Calculated properties

We ran SCAN on trigonal Pb₄Ge₃Sn in P3m1 and found that its cell volume is 264.4 Å³, its number of formula units Z is 1 and its volume per atom is 33.05 Å³.
We ran hybrid DFT (HSE06) on tetragonal VCo₂Zn in P4/mmm and found that its cell volume V (4 atoms) is 45.78 Å³.